According to r2SCAN meta-GGA, MgCd<sub>5</sub>S<sub>6</sub> (space group C222, no. 21) has a volume of 24.9 Å³ per atom.

At the DFT-LDA level, Be<sub>6</sub>TeO<sub>5</sub> (space group P31m, no. 157) shows a formation energy of -2.21 eV per atom.

According to r2SCAN meta-GGA, RaMnSbF (space group P4/nmm, no. 129) has a mean spins with what they induce (Mn) of 4.68 μB.

According to r²SCAN+rVV10, Al<sub>22.8</sub>Bi<sub>17.2</sub>O<sub>60</sub> glass (remark: a learned potential made the glass) has a harmonic heat capacity (500 K) of 0.423 J/(g K) and a harmonic heat capacity (600 K) of 0.439 J/(g K).

According to r²SCAN+U, NaMgMnCl<sub>6</sub> (space group C2/c, no. 15) has an energy above hull of 6 meV/atom and a density of 2.46 g/cm³.

According to r2SCAN meta-GGA, ordered Mg<sub>0.5</sub>Hg<sub>0.5</sub>S (space group P-4m2, no. 115) (at 300 K) has a median speed (heat carriers along the worst direction) of 1.5 km/s and a median lifetime (heat carriers along the worst direction) of 20 ps.

According to mBEEF, the point defect K<sub>La</sub> in Ba<sub>2</sub>LaTaO<sub>6</sub> (space group R-3, no. 148) (1 in 4) has a net spin moment of the cell of 1.999 μB and a largest spin moment on one atom of 0.141 μB.

According to LDA+U, NdIr2 (space group Fd-3m) has a density of states within about 0.4 eV of the Fermi level of 1.345 states/eV per atom, a spin polarisation near the Fermi level of 48.57 % and a largest spin moment on one atom of 3.536 μB.

At the r2SCAN meta-GGA level, Na2RhTeO6 (space group R3) shows an electrons per atom (filled shells, Rh 4d) of 6.9, a band centre from the valence band top (filled shells, Rh 4d) of -3.06 eV, an electrons per atom (filled shells, Te 5s) of 0.8, a band centre from the valence band top (filled shells, Te 5s) of -10.00 eV, an electrons per atom (filled shells, Te 5p) of 1.3 and a band centre from the valence band top (filled shells, Te 5p) of -6.02 eV.

According to r²SCAN+rVV10, Na<sub>2</sub>PaNpTe<sub>4</sub> (space group P2/m, no. 10) has a states at the Fermi level per eV per atom of its element (Pa 6d) of 0.39, a states at the Fermi level per eV per atom of its element (Pa 5f) of 1.09, a states at the Fermi level per eV per atom of its element (Np 6d) of 0.39, a states at the Fermi level per eV per atom of its element (Np 5f) of 0.16, a states at the Fermi level per eV per atom of its element (Te 5s) of 0.003 and a states at the Fermi level per eV per atom of its element (Te 5p) of 0.040.

At the r²SCAN+rVV10 level, Li4Ba2InSb3 (space group P-4m2) shows a formation energy of -0.85 eV per atom.

At the r²SCAN+rVV10 level, Pmmn CuTe(001) on F-43m ZnS(110) shows a shortest distance across of 3.54 Å and an interface dipole of -0.328 eV.

According to r2SCAN meta-GGA, ScZr<sub>3</sub> (space group Pmm2, no. 25) has a formation energy of 0.00 eV per atom.

At the r2SCAN meta-GGA level, AgTcF6 (space group R-3) shows a magnetic moment of 0.25 μB per atom.

According to HSE06+BSE, CsHS (space group P21/m) has a binding energy of the lowest direct exciton of 1.271 eV, an energy of the lowest bright exciton of 3.001 eV and a refractive index at 589 nm with excitons of 1.899.

At the r2SCAN meta-GGA level, La<sub>2</sub>GaAlO<sub>6</sub> (space group C2/m, no. 12) (at 600 K) shows a frequency below which heat is carried in 100 nm grains (50%) of 123 cm-1 and a frequency below which heat is carried in 100 nm grains (90%) of 512 cm-1.

According to r2SCAN meta-GGA, LaHS (space group P6<sub>3</sub>/mmc, no. 194) has an electron density of states mass of 0.47 m_e, an effective density of conduction states at 300 K of 8e+18 per cm³, a distance to the next conduction band of 0.60 eV, a hole mass of 1.2 m_e, a hole density of states mass of 3.4 m_e and an effective density of valence states at 300 K of 1.6e+20 per cm³.

According to DFT (PBEsol), AgPtSb (space group F-43m, no. 216) (remark: doubtful: two programs disagree under PBEsol) has a phonon-limited resistivity at 300 K of 32.9 μΩ cm.

According to r2SCAN meta-GGA, PtTlH<sub>4</sub> (space group C2/c, no. 15) has a theoretical band gap of 0.00 eV.

According to DFT (PBEsol), CsH2O8P2Sc (space group #14) (+3% uniaxial strain along [100]) (remark: doubtful) has a hole mass (harmonic mean over directions) of 3.172 m_e.

At the WC level, the (110) surface of PdAu8 (space group I4/mmm) (6.1 Å film) shows a work function of 5.00 eV.

According to r²SCAN + spin-orbit coupling, Ba<sub>2</sub>GeTe<sub>2</sub>S<sub>2</sub> (space group P2<sub>1</sub>/m, no. 11) (remark: The undoped crystal's own electrons and holes change the coefficient by 10 μV/K or more up to 10¹⁸ per cm³ at 900 K, and the second set's often at heavier doping and lower temperature too. Those values hang on the gap, and on giving electrons and holes the same relaxation time. r2SCAN usually makes a gap too narrow. HSE06 gives these bands a gap of 1.49 eV) has a undoped conductivity over relaxation time (best conducting, 600 K) of 0.00020 ×10¹⁸ per Ω m s, a undoped conductivity over relaxation time (best conducting, 900 K) of 0.012 ×10¹⁸ per Ω m s, a undoped conductivity over relaxation time (second, 600 K) of 0.00013 ×10¹⁸ per Ω m s, a undoped conductivity over relaxation time (second, 900 K) of 0.0074 ×10¹⁸ per Ω m s, a undoped conductivity over relaxation time (third, 600 K) of 4.7e-05 ×10¹⁸ per Ω m s and a undoped conductivity over relaxation time (third, 900 K) of 0.0025 ×10¹⁸ per Ω m s.

According to r2SCAN meta-GGA, SrCo<sub>2</sub>SbN (space group Cmcm, no. 63) has an electrons per atom (filled shells, N 2p) of 4.3 and a band centre from the Fermi level (filled shells, N 2p) of -4.66 eV.

At the r²SCAN+rVV10 level, MnInSn<sub>2</sub>Se<sub>4</sub> (space group P2/m, no. 10) shows a resistivity times mean free path along worst axis of 63.2 ×10⁻¹⁶ Ω m².

At the r²SCAN+rVV10 level, LaSn<sub>2</sub>Bi (space group P4/mmm, no. 123) shows an interband ε2 (3 eV) of 13 and an interband ε2 (5 eV) of 5.9.

According to r2SCAN meta-GGA, Sc6SeS3 (space group P21/m) has a resistivity times mean free path along worst axis of 52.1 ×10⁻¹⁶ Ω m² and a spin polarisation of current of 7 %.

According to HSE06 hybrid DFT, the point defect O<sub>F</sub> in BaCuSeF (space group P4/nmm, no. 129) has a transition level above valence band (0/-1) of 0.10 eV and a transition level below conduction band (0/-1) of 2.45 eV.

According to r2SCAN meta-GGA, Sc<sub>5</sub>Cu<sub>2</sub> (space group I4/mmm, no. 139) has a bulk modulus of 70 GPa.

According to r2SCAN meta-GGA, YPd<sub>14</sub>Sn (space group P4/mmm, no. 123) has a states at Fermi level with spin-orbit coupling of 0.95 per eV per atom.

According to r2SCAN meta-GGA, MgSiF<sub>6</sub> (space group P312, no. 149) has a volume of 10.2 Å³ per atom.

According to MS-B86bl, the (100) surface plane of MgPtGa<sub>3</sub> (space group I4mm, no. 107) (3.8 Å film) (remark: doubtful) has a work function of 3.54 eV.

According to r2SCAN meta-GGA, Pd<sub>15</sub>AgBi<sub>4</sub> (space group P4/mmm, no. 123) has a colour CIELAB (L*) of 85, a colour CIELAB (a*) of 0.00, a colour CIELAB (b*) of 2 and a colour CIELAB (C*) of 2.